crystal, space group, case, theory, remark, result
La₂AgC, R3̄m, -, WC, -, density of states within about 0.2 eV of the Fermi energy 0.707 states/eV per atom; mean magnitude of the group velocity on the Fermi surface 3.140 10⁵ m/s
TaVPt₆, Cmmm, -, r2SCAN meta-GGA, -, density of states within about 0.2 eV of the Fermi energy 0.559 states/eV per atom; spin polarization near the Fermi level 28.73 %; maximum spin magnetic moment on a single atom 1.519 Bohr magnetons
Ti2ZrRuN4, P-6m2, at 6 GPa, r²SCAN+SOC, -, density of states within about 0.2 eV of the Fermi energy 0.700 states/eV per atom
Hf3FeRh2, P4/mmm, -, PBEsol+SOC, -, density of states within about 0.2 eV of the Fermi energy 0.817 states/eV per atom; maximum spin magnetic moment on a single atom 1.013 Bohr magnetons; magnitude of the largest atomic orbital magnetic moment 0.033 Bohr magnetons
CaRuNiGa₂, I4̄m2, -, MS-PBEl, -, density of states within about 0.2 eV of the Fermi energy 0.280 states/eV per atom
Cu3Al, I4/mmm, -, SG4, -, density of states within about 0.2 eV of the Fermi energy 0.312 states/eV per atom; mean magnitude of the group velocity on the Fermi surface 9.574 10⁵ m/s
TaNb2WP4, Pmm2, -, r2SCAN meta-GGA, -, density of states within about 0.2 eV of the Fermi energy 0.394 states/eV per atom
ordered W₀.₈Mo₀.₂, Fmmm, "+2.4% uniaxial strain along [010], other dimensions held", r2SCAN meta-GGA, -, density of states within about 0.2 eV of the Fermi energy 0.442 states/eV per atom; strain energy per atom 13.79 meV/atom; stress along the uniaxial loading direction (positive for tension) 11.44 GPa
(100)-oriented Ni₃Si surface, I4/mmm, 5.2 Å film, TASK, -, density of states within about 0.2 eV of the Fermi energy 1.131 states/eV per atom
MgYPdAg, F-43m, -, HSE06 hybrid DFT, -, density of states within about 0.2 eV of the Fermi energy 0.581 states/eV per atom; mean magnitude of the group velocity on the Fermi surface 7.329 10⁵ m/s
Ti₃MoIn₂, Cmmm, -, r2SCAN meta-GGA, -, density of states within about 0.2 eV of the Fermi energy 0.380 states/eV per atom; GH 60.33 GPa; Young's modulus E in the Hill approximation 156.3 GPa; Voigt-Reuss-Hill Poisson ratio ν_VRH 0.295; longitudinal wave velocity of the polycrystalline aggregate 5.338 km/s; polycrystalline transverse sound velocity 2.876 km/s
VNi2Te6, C2/m, -, rVV10, -, density of states within about 0.2 eV of the Fermi energy 0.571 states/eV per atom; spin polarization near the Fermi level 27.04 %; maximum spin magnetic moment on a single atom 1.677 Bohr magnetons
In₂CuAu₃Sn₃, P3m1, -, r2SCAN meta-GGA, doubtful, density of states within about 0.2 eV of the Fermi energy 0.288 states/eV per atom
ordered VGe₀.₅Si₁.₅, Amm2, -, DFT-LDA, -, density of states within about 0.2 eV of the Fermi energy 0.423 states/eV per atom
ScTiFe2C, P4/mmm, -, PBEsol+SOC, -, density of states within about 0.2 eV of the Fermi energy 1.283 states/eV per atom
SrLa₂, I4/mmm, -, r2SCAN meta-GGA, -, "density of states within about 0.2 eV of the Fermi energy 1.200 states/eV per atom; mean magnitude of the group velocity on the Fermi surface 2.915 10⁵ m/s; Drude ħω_p (rms average over x, y and z) 2.899 eV; basal-plane Drude plasma energy ħω_p 3.246 eV; ħω_p,c 2.034 eV; ρ × λ (directional average) 19.88 10⁻¹⁶ Ω m²"
Zr2Ir, I4/mcm, -, vdW-DF2, -, density of states within about 0.2 eV of the Fermi energy 1.107 states/eV per atom
VNb₂CN₂, I4/mmm, -, r2SCAN meta-GGA, -, "density of states within about 0.2 eV of the Fermi energy 0.498 states/eV per atom; Drude ħω_p (rms average over x, y and z) 6.986 eV; basal-plane Drude plasma energy ħω_p 8.458 eV; ħω_p,c 1.827 eV; ρ × λ (directional average) 6.849 10⁻¹⁶ Ω m²; (ρλ)_ab 4.690 10⁻¹⁶ Ω m²"
Ga₅N₂PBi₂, R3m, -, r2SCAN meta-GGA, -, density of states within about 0.2 eV of the Fermi energy 0.245 states/eV per atom
BaCuGaSn2, I4mm, -, HSE06 hybrid DFT, -, density of states within about 0.2 eV of the Fermi energy 0.212 states/eV per atom
CdZr₂N, R3̄m, on the lattice of MgZr2N, HISS, -, density of states within about 0.2 eV of the Fermi energy 0.410 states/eV per atom; mean magnitude of the group velocity on the Fermi surface 4.721 10⁵ m/s
ordered LaAs₀.₇₅Sb₀.₂₅, Cmmm, -, MN12-L, -, density of states within about 0.2 eV of the Fermi energy 0.076 states/eV per atom
(100)-oriented Ti₅Zn₂Al surface, I4/mmm, 7.9 Å film, r²SCAN+D3(BJ), -, density of states within about 0.2 eV of the Fermi energy 1.014 states/eV per atom
Ir₂PtNi, I4̄m2, -, r2SCAN meta-GGA, "doubtful: the average over energy may be far from the value at the Fermi level itself, and can even change the other way", density of states within about 0.2 eV of the Fermi energy 1.127 states/eV per atom